First-principles data

Crystal, Space group, Functional, Result
AgNi₂IrO₆, R3, r2SCAN+U, ΔE_hull 86 meV atom⁻¹; total density of states (TDOS) at E_F 0.34 per eV per atom; bare linear specific-heat coefficient γ_b 8.1 mJ/(mol K²); density 7.86 g/cm^3; formation energy per atom including spin-orbit coupling -0.831 eV per atom
SrCaZnN2, I4mm, r²SCAN, vibrational entropy S_vib at T = 50 K 9.5 J/(mol K); vibrational entropy S_vib at T = 100 K 37.5 J/(mol K); vibrational entropy S_vib at T = 200 K 91.0 J/(mol K); vibrational entropy S_vib at T = 298 K 131.0 J/(mol K); vibrational entropy S_vib at T = 600 K 210.5 J/(mol K); vibrational entropy S_vib at T = 1000 K 272.5 J/(mol K)
AgAs, P2₁2₁2₁, r²SCAN, ΔE_hull 89 meV atom⁻¹; cohesive energy (E_coh) 2.78 eV per atom; total density of states (TDOS) at E_F 0.06 per eV per atom; bare linear specific-heat coefficient γ_b 0.28 mJ/(mol K²); density 7.41 g/cm^3
Cs₂TiOF₄, Cmcm, r²SCAN, vibrational entropy S_vib at T = 50 K 56.0 J/(mol K); vibrational entropy S_vib at T = 100 K 122.4 J/(mol K); vibrational entropy S_vib at T = 200 K 216.8 J/(mol K); vibrational entropy S_vib at T = 298 K 281.6 J/(mol K); vibrational entropy S_vib at T = 600 K 409.6 J/(mol K); vibrational entropy S_vib at T = 1000 K 508.8 J/(mol K)
La2Cu2O2TeS, P4mm, r²SCAN, "constant-volume heat capacity (Cv, 50 K) 68.0 J/(mol K); constant-volume heat capacity (Cv, 100 K) 121.6 J/(mol K); constant-volume heat capacity (Cv, 200 K) 166.4 J/(mol K); constant-volume heat capacity (Cv, 298 K) 182.4 J/(mol K); constant-volume heat capacity (Cv, 600 K) 194.4 J/(mol K); constant-volume heat capacity (Cv, 1000 K) 197.6 J/(mol K)"
Ni₃Rh₃Ir₂, C2/m, r²SCAN, ΔE_hull 51 meV atom⁻¹; cohesive energy (E_coh) 5.53 eV per atom; total density of states (TDOS) at E_F 1.21 per eV per atom; bare linear specific-heat coefficient γ_b 22.88 mJ/(mol K²); density 14.06 g/cm^3; formation energy per atom including spin-orbit coupling 0.024 eV per atom
ZnBe2S3, Fdd2, r²SCAN, vibrational entropy S_vib at T = 50 K 6.0 J/(mol K); vibrational entropy S_vib at T = 100 K 26.4 J/(mol K); vibrational entropy S_vib at T = 200 K 74.4 J/(mol K); vibrational entropy S_vib at T = 298 K 117.0 J/(mol K); vibrational entropy S_vib at T = 600 K 208.8 J/(mol K); vibrational entropy S_vib at T = 1000 K 282.6 J/(mol K)
Fe₁₃Co₃, P4/mmm, r²SCAN, ΔE_hull 7 meV atom⁻¹; cohesive energy (E_coh) 4.77 eV per atom; total density of states (TDOS) at E_F 0.45 per eV per atom; bare linear specific-heat coefficient γ_b 17.0 mJ/(mol K²); density 8.15 g/cm^3